When tetragonal Al$_{3}$AsSb$_{2}$ [I$\bar{4}$m2, tetragonal] is calculated with PET-OMAD-S+D3(BJ) (machine-learned potential), the lowest optical phonon frequency at Γ (imaginary shown as negative) is 57.96 cm-1.
We ran DFT-PBEsol on AgCd [Pm-3m] (+2.25% biaxial strain in the (001) plane) and found that its lowest optical phonon frequency at Γ (imaginary shown as negative) is 130.0 cm-1.
We ran DFT (LDA) on Sc2AlHg [Fm-3m] and found that its lowest optical phonon frequency at Γ (imaginary shown as negative) is 112.0 cm-1.
When 2H-TaS$_{2}$ is calculated with rev-vdW-DF2, the lowest optical phonon frequency at Γ (imaginary shown as negative) is 28.65 cm-1.
We ran SevenNet-l3i5 (machine-learned potential) on hexagonal MoRu$_{2}$Ni [P$\bar{6}$m2, hexagonal] and found that its lowest optical phonon frequency at Γ (imaginary shown as negative) is 55.32 cm-1.
We ran optB88-vdW on beta-NiAl (uniaxial strain ∥ [110]: -2%) and found that its lowest optical phonon frequency at Γ (imaginary shown as negative) is 273.7 cm-1.
When rhombohedral ordered Ge$_{0.375}$Si$_{0.625}$ [R3m, rhombohedral] is calculated with GFN1-xTB (tight binding), the lowest optical phonon frequency at Γ (imaginary shown as negative) is 52.37 cm-1.
When rhombohedral ordered Ga$_{0.25}$Al$_{0.75}$P$_{0.5}$Sb$_{0.5}$ [R3m, rhombohedral] is calculated with DFT-r2SCAN (remark: doubtful: differences from other cells or methods may come from unequal k-meshes, smearings or other settings), the lowest optical phonon frequency at Γ (imaginary shown as negative) is 46.35 cm-1.
We ran PET-MAD-S 1.6 (machine-learned potential) on orthorhombic ordered PbGe$_{0.25}$Sn$_{0.75}$ [Cmm2, orthorhombic] and found that its lowest optical phonon frequency at Γ (imaginary shown as negative) is 20.01 cm-1.
We ran rVV10 on trigonal MoBr$_{6}$ [P$\bar{3}$1m, trigonal] (under 1.5 GPa pressure) and found that its lowest optical phonon frequency at Γ (imaginary shown as negative) is 56.71 cm-1.
We ran DFT-PBEsol on tetragonal CaCo$_{2}$Ge$_{2}$ [I4/mmm, tetragonal] (at the lattice parameters of BaCo$_{2}$Ge$_{2}$) and found that its lowest optical phonon frequency at Γ (imaginary shown as negative) is 90.87 cm-1.
We ran HSE12s on wolframite InTaO4 [P2/c] (+1% biaxial strain in the (001) plane, other dimensions held) and found that its lowest optical phonon frequency at Γ (imaginary shown as negative) is 110.4 cm-1.
We ran DFT-HSE06 on rock-salt HfC [Fm-3m] (+1% uniaxial strain along [110]) and found that its lowest optical phonon frequency at Γ (imaginary shown as negative) is 406.2 cm-1.
When monoclinic Ca$_{2}$N$_{2}$F [C2/c, monoclinic] is calculated with PET-OMat-S (machine-learned potential), the lowest optical phonon frequency at Γ (imaginary shown as negative) is 127.6 cm-1.
We ran DFT-r2SCAN on tetragonal CuZnHgBS$_{4}$ [I$\bar{4}$, tetragonal] and found that its lowest optical phonon frequency at Γ (imaginary shown as negative) is 53.51 cm-1.
When tetragonal CdSnZn$_{2}$Te$_{4}$ [I$\bar{4}$, tetragonal] (uniaxial strain ∥ [001]: +1.5%) is calculated with DFT-HSE06, the lowest optical phonon frequency at Γ (imaginary shown as negative) is 31.30 cm-1.
When SrGeCl [R-3m] is calculated with DFT-r2SCAN, the lowest optical phonon frequency at Γ (imaginary shown as negative) is 57.17 cm-1.
When cubic TiV$_{3}$CN$_{3}$ [Pm$\bar{3}$m, cubic] is calculated with HSEsol, the lowest optical phonon frequency at Γ (imaginary shown as negative) is 194.7 cm-1.
When monoclinic Ba$_{2}$BiTaO$_{6}$ (+3% isotropic strain within the (100) plane) is calculated with DFT-PBEsol, the lowest optical phonon frequency at Γ (imaginary shown as negative) is -81.57 cm-1, the orientationally averaged electronic relative permittivity ε$_{r}$,∞ is 5.734 and the long-wavelength index of refraction (isotropic average) is 2.394.
When RbK4AgSb2 [R-3m] is calculated with DFT-r2SCAN, the lowest optical phonon frequency at Γ (imaginary shown as negative) is 38.34 cm-1.
We ran SevenNet-l3i5 (machine-learned potential) on V3GaO8 [Cm] (-3.6% uniaxial strain along [010], other dimensions held) and found that its lowest optical phonon frequency at Γ (imaginary shown as negative) is 89.65 cm-1.
When tetragonal Cs$_{2}$SnCl$_{2}$I$_{2}$ [I4/mmm, tetragonal] (+1.6% (100) biaxial strain, out-of-plane dimension fixed) is calculated with PET-OMAD-S+D3(BJ) (machine-learned potential), the lowest optical phonon frequency at Γ (imaginary shown as negative) is 24.75 cm-1.
We ran PET-MAD-S 1.6+D3(BJ) (machine-learned potential) on rhombohedral CaMgBiBr [R$\bar{3}$m, rhombohedral] and found that its lowest optical phonon frequency at Γ (imaginary shown as negative) is 44.29 cm-1.
We ran DFT-PBEsol on tetragonal Bi$_{2}$O$_{2}$Te [I4/mmm, tetragonal] (+1.6% (001) biaxial strain, out-of-plane dimension fixed) and found that its lowest optical phonon frequency at Γ (imaginary shown as negative) is 29.72 cm-1.